Calculations on CdGaAlTeS3 (P1) with r²SCAN+rVV10 yield an electron mass (at 12° from [10−1]) of 0.23 m_e, an electron mass (at 17° from [1−10]) of 0.25 m_e and an electron mass (at 14° from [111]) of 0.32 m_e.
With r²SCAN+rVV10, we obtain for RbPmTe4 (P4/nbm) an electron mass (in the ab plane) of 0.38 m_e and an electron mass (along c) of 5.1 m_e.
With r2SCAN, we obtain for BaMg(SeO4)2 (R-3) an electron mass (in the ab plane) of 0.53 m_e and an electron mass (along c) of 0.65 m_e.
With r²SCAN+rVV10, we obtain for AgInSn2Br6 (R3) an electron mass (in the ab plane) of 0.78 m_e and an electron mass (along c) of 0.75 m_e.
With r2SCAN, we obtain for KAgF3 (Pnma) an electron mass (along b) of 0.41 m_e, an electron mass (along a) of 3.5 m_e and an electron mass (along c) of 3.5 m_e.
Calculations on LuRuO4 (P21/c) with r2SCAN yield an electron mass (along c) of 0.49 m_e, an electron mass (along b) of 1.6 m_e and an electron mass (normal to the bc plane) of 16 m_e.
Calculations on Bi2SnF8 (C2/m) with r2SCAN yield an electron mass (at 14° from [10−1]) of 0.63 m_e, an electron mass (at 14° from [101]) of 1.4 m_e and an electron mass (along b) of 13 m_e.
With r2SCAN, we obtain for Rb2Li2SrF7 (C2/m) an electron mass (at 19° from c) of 32 m_e.